Computed values

tetragonal intermetallic Sc2ZrGa2 (space group P4/mbm, tetragonal) was studied in PET-OMAD-S (machine-learned potential) (remark: without LO-TO splitting), where its top zone-centre optical mode equals 280 cm^-1.

cubic Sr4As2Se (space group Fd-3m, cubic) was studied in r²SCAN+rVV10, where its ΔHf equals -1.52 eV/atom.

orthorhombic AgTaO2(SeO3) (space group Pbcm, orthorhombic) was studied in r²SCAN, where its Vzz(Ag) equals 6.77 ×10²¹ V/m², its asymmetry parameter η of the Ag EFG tensor equals 0.70, its Vzz(Ta) equals -22.5 ×10²¹ V/m², its asymmetry parameter η of the Ta EFG tensor equals 0.14, its magnitude of the Ta quadrupole coupling constant equals 1723 MHz and its highest pure quadrupole resonance frequency of tantalum equals 369 MHz.

Within r²SCAN with HSE06 band edges, V(Li) in rhombohedral octalithium plumbate (space group R-3, rhombohedral) (18f site at (0.02, 0.37, 0.88), most favorable growth conditions for the defect) (remark: further charges may be stable) is found to have a midgap formation energy of 0.66 eV.